Computed values

When tetragonal Al<sub>4</sub>AsSb<sub>3</sub> (space group I-42m, tetragonal) is calculated with DFT-r2SCAN, the bulk modulus is 60 GPa. We ran DFT-r2SCAN on rhombohedral La<sub>3</sub>NpO<sub>8</sub>Rb<sub>3</sub> (space group R-3m, rhombohedral) and found that its magnetisation μ<sub>0M</sub> is 0.11 T. When Ba2PbTe3 (space group Immm) is calculated with r2SCAN+rVV10 shifted to the HSE06 gap, the calculated optical absorption onset relative to E<sub>g</sub> is 0.00 eV, the energy at which direct absorption first reaches 10 per micrometre is 2.23 eV, the α<sub>dir</sub>(589 nm) is 0.00 per μm and the photovoltaic efficiency limit of a 0.5 μm film from direct optical transitions is 18.4 %. We ran DFT-r2SCAN on LiBaB3S6 (space group Cc) (remark: signs depend on the cell's orientation) and found that its piezoelectric coefficient d<sub>11</sub> is 2.7 pC/N, its piezoelectric coefficient d<sub>12</sub> is -2.9 pC/N, its piezoelectric coefficient d<sub>13</sub> is -1.2 pC/N, its piezoelectric coefficient d<sub>15</sub> is -3.2 pC/N, its piezoelectric coefficient d<sub>24</sub> is 4.2 pC/N and its piezoelectric coefficient d<sub>26</sub> is -4.5 pC/N. We ran DFT-HSE06 on a carbon-on-silicon substitution adjacent to a titanium-on-silicon substitution in β-silicon nitride (remark: another spin is within 0.1 eV) and found that its spin magnetic moment in the -2 charge state is 0 μB. We ran DFT-r2SCAN on LaIr2Al3 (space group P6/mmm) and found that its spectral extent of optical hyperbolicity is 0.00 eV and its mean interband ε″ (800–2500 nm) is 34. When PtAuTe2 (space group R3m) (spin-orbit: if heavy) is calculated with the Boltzmann equation for a metal (on r2SCAN's electron-phonon coupling, with PBEsol's spin-orbit correction), the ρ<sub>ph</sub>(300 K) from r2SCAN with any SOC correction is 16.69 micro-ohm cm, the lowest principal resistivity ρ<sub>min</sub> at room temperature (phonon scattering only) is 13.83 micro-ohm cm, the resistivity anisotropy ρ<sub>max</sub>/ρ<sub>min</sub> is 2.06, the electronic mean free path ℓ at room temperature from r²SCAN, with any spin–orbit coupling correction included is 11.2 nm, the r2SCAN Drude scattering time τ of electrons at room temperature, including any SOC correction is 14.5 fs and the ρ(300 K) for 8 nm × 8 nm wire (r2SCAN, SOC-corrected where applicable) is 31.8 micro-ohm cm. We ran r2SCAN+rVV10 on trigonal Ba<sub>2</sub>ClISe (space group P3m1, trigonal) and found that its E<sub>form</sub> is -2.40 eV per atom. When Fm-3m NaBr(100) on Pmn21 Ag3PS4(100) is calculated with r2SCAN+rVV10 with HSE06 band edges, the VBM of the film relative to the substrate is -1.48 eV and the CBM of the film relative to the substrate is 1.56 eV. When Hf2Ti6N8Te (space group P-4m2) is calculated with DFT-r2SCAN, the net magnetic moment μ is 0.00 μB/atom. When SrAg4In6 (space group P-6m2) is calculated with DFT-r2SCAN, the 400–700 nm absorption cross section per volume of a sphere in water in the small-particle limit is 11 μm²/μm³ and the 700–1350 nm absorption cross section per volume of a sphere in water in the small-particle limit is 2.6 μm²/μm³. We ran MACE-MPA-0 (machine-learned potential) on cubic Ca<sub>3</sub>GaO (space group Pm-3m, cubic) (biaxially strained by +1.6% in the (001) plane) and found that its ΔE vs. the undeformed cell is 2.508 meV atom⁻¹ and its mean biaxial stress (tension positive) is 1.118 GPa. We ran r2SCANh on monoclinic BiO<sub>6</sub>Sr<sub>2</sub>Tm (space group P2<sub>1</sub>/c, monoclinic) (remark: 4f moments left out) and found that its net magnetic moment μ is 0.00 μB/atom. We ran DFT-r2SCAN on O6SiSrTe (space group P-31c, No. 163) and found that its E<sub>form</sub> is -2.31 eV per atom. When trigonal hafnium molybdate (space group P-3m1, trigonal) is calculated with r2SCAN+rVV10, the convex hull distance ΔE<sub>hull</sub> is 27 meV atom⁻¹, the cohesive energy is 6.32 eV per atom, the crystal density is 4.91 g cm⁻³ and the heat of formation with spin-orbit effects included is -2.552 eV per atom. We ran DFT-r2SCAN on hexagonal BCo<sub>4</sub>Tb (space group P6/mmm, hexagonal) and found that its L* is 81, its a* is 1, its CIELAB b* (+ yellow, − blue) is 4 and its CIELAB chroma is 4. We ran DFT-r2SCAN on monoclinic Mn<sub>4</sub>PdS<sub>8</sub> (space group C2/m, monoclinic) and found that its C46 is -3.7 GPa. We ran HISS on ZrRh2Cu (space group P4/mmm) and found that its average DOS within approximately ±0.4 eV of the Fermi level is 0.406 states/eV per atom. We ran DFT-r2SCAN on a nickel-on-antimony substitution (5-fold site) in orthorhombic antimony sulfide (1 of 16 replaced) and found that its net spin magnetization integrated over the cell is 1 μB and its max. atomic spin moment m<sub>s</sub> is 0.712 μB. We ran DFT-r2SCAN on the (001) surface of wolframite-type magnesium molybdate (space group P2/c, monoclinic) (outermost layer O, subsurface O) and found that its Δz of surface O (positive away from the slab center) is -0.22 Å. When SnF4 (space group I4/mmm) is calculated with BLYP, the calculated direct band gap is 3.48 eV. When monoclinic NbRu<sub>3</sub>TaW (space group Pm, monoclinic) is calculated with DFT-r2SCAN, the average DOS within approximately ±0.2 eV of the Fermi level is 0.371 states/eV per atom, the ħω_p (directional average) is 3.577 eV and the (ρλ)_avg over directions is 20.16 10⁻¹⁶ Ω m². When triclinic Au<sub>2</sub>F<sub>8</sub>Sn (space group P-1, triclinic) is calculated with r2SCAN+rVV10, the electron effective mass at 42° from the normal to the ac plane is 1.9 m_e, the conduction-band effective mass at 29° from the a axis is 9.5 m_e and the effective electron mass along a direction 34° from [010] is 47 m_e. We ran r2SCAN+U on monoclinic F<sub>5</sub>MgPu (space group C2/c, monoclinic) and found that its convex hull distance ΔE<sub>hull</sub> is 95 meV atom⁻¹ and its crystal density is 5.62 g cm⁻³.